Simulation summary

We ran r²SCAN+rVV10, from the Fermi surface on ruthenium(IV) oxide (I4/m) and found that its mean plasma frequency is 1.15 eV. Measurements on RuO2 (P42/mnm) find a plasma energy of 5.22 eV (Drude term of Drude-Lorentz fit, bulk). We ran r²SCAN, from the Fermi surface on niccolite (nickel arsenide) and found that its mean plasma frequency is 6.69 eV. When CdIn (P4/mmm) is calculated with r²SCAN+rVV10, from the Fermi surface, the mean plasma frequency is 10.59 eV. When W5Si3-type Cr5Si3 is calculated with r²SCAN, from the Fermi surface, the mean plasma frequency is 1.38 eV. We ran r²SCAN, from the Fermi surface on Ta2GaC MAX phase and found that its mean plasma frequency is 4.98 eV. When SrAg2Ga (Pnma) is calculated with r²SCAN, from the Fermi surface, the mean plasma frequency is 2.62 eV. We ran r²SCAN, from the Fermi surface on Hf5CN4 (I4/m) and found that its mean plasma frequency is 7.41 eV. When chromium gallium carbide (P6_3/mmc) is calculated with r²SCAN, from the Fermi surface, the mean plasma frequency is 2.46 eV.